a-Ge–Sb–Se (14 at.% Ge, 23 at.% Sb and 63 at.% Se) | r2SCAN+rVV10 (remark: a learned potential made the glass; this method failed its lab check; its conductivities tend to be low) | thermal conductivity at 300 K from Allen-Feldman theory: 0.146 W/(m K) | coefficient of thermal diffusivity at 300 K: 0.114 mm²/s
a-AlLuOx (Al:Lu = 62:38) | r2SCAN+rVV10 (remark: a learned potential made the glass; this method failed its lab check; its conductivities tend to be low) | thermal conductivity at 300 K from Allen-Feldman theory: 0.817 W/(m K) | coefficient of thermal diffusivity at 300 K: 0.345 mm²/s
a-SiNH (atomic ratio Si:N:H = 50:34:16, 2.310 g/cc) | r2SCAN+rVV10 (remark: a learned potential made the glass; this method failed its lab check; its conductivities tend to be low) | thermal conductivity at 300 K from Allen-Feldman theory: 0.776 W/(m K) | coefficient of thermal diffusivity at 300 K: 0.439 mm²/s
amorphous Ta65La35 oxide | r2SCAN+rVV10 (remark: a learned potential made the glass; this method failed its lab check; its conductivities tend to be low) | thermal conductivity at 300 K from Allen-Feldman theory: 0.636 W/(m K) | coefficient of thermal diffusivity at 300 K: 0.294 mm²/s
amorphous Hf59Nb29Y12 oxide | r2SCAN+rVV10 (remark: a learned potential made the glass; this method failed its lab check; its conductivities tend to be low) | thermal conductivity at 300 K from Allen-Feldman theory: 0.823 W/(m K) | coefficient of thermal diffusivity at 300 K: 0.339 mm²/s
amorphous silicon boron aluminum oxynitride (Si₀.₈₉B₀.₀₆Al₀.₀₅O₀.₈₇₃N₀.₇₁₄) | r2SCAN+rVV10 (remark: a learned potential made the glass; this method failed its lab check; its conductivities tend to be low) | thermal conductivity at 300 K from Allen-Feldman theory: 1.10 W/(m K) | coefficient of thermal diffusivity at 300 K: 0.577 mm²/s
a-SiNH (atomic ratio Si:N:H = 30:38:32, 2.522 g/cc) | r2SCAN+rVV10 (remark: a learned potential made the glass; this method failed its lab check; its conductivities tend to be low) | thermal conductivity at 300 K from Allen-Feldman theory: 1.00 W/(m K) | coefficient of thermal diffusivity at 300 K: 0.480 mm²/s
a-Ge–As–Te (34 at.% Ge, 26 at.% As and 40 at.% Te) | r2SCAN+rVV10 (remark: a learned potential made the glass; this method failed its lab check; its conductivities tend to be low) | thermal conductivity at 300 K from Allen-Feldman theory: 0.149 W/(m K) | coefficient of thermal diffusivity at 300 K: 0.113 mm²/s